H1 Na1 S1 in C2, #5
functional: r²SCAN
remark: doubtful
cell volume (Z = 4): 263.5 Å³
volume per atom: 21.96 Å³

SiSn in Cm
functional: r²SCAN
cell volume: 322.1 Å³
number of formula units Z: 6
volume per atom: 26.84 Å³

O1 Sc2 Zr1 in Cmmm, #65
functional: r2SCAN+rVV10
cell volume: 139.6 Å³
number of formula units Z: 2

SrRh4Ge6 in I-42m
functional: r²SCAN
cell volume: 393.4 Å³
number of atoms in the cell: 22

Co3 Mg4 Pd1 Rh6 in P63/mmc, #194
functional: PBE
cell volume: 438.2 Å³
number of atoms in the cell: 28
volume per atom: 15.65 Å³

Cr1 Ni1 O4 in Cmcm, #63
functional: r²SCAN
cell volume (24 atoms): 271.9 Å³

bct C in I4/mmm, #139
functional: SCC-DFTB+LJ (tight binding)
cell volume: 48.84 Å³
number of atoms in the cell: 8

C1 Ti2 in R-3m, #166
functional: r²SCAN
cell volume (hexagonal axes, 9 atoms): 118.7 Å³
volume per atom: 13.19 Å³